orthorhombic CoFeCl4 [Imma] by r2SCAN+rVV10 → density 3.43 g/cm³, cohesive energy 3.64 eV/atom
orthorhombic CsHgScTe3 [Cmcm] by DFT (r2SCAN) → density 5.84 g/cm³, energy above competing phases 11 meV/atom, cohesive energy 3.05 eV/atom